Simulation summary

According to rSCAN, antifluorite Na2Se (Fm-3m, No. 225) (+1.5% strain applied along the [001] axis) has a theoretical band gap of 2.57 eV.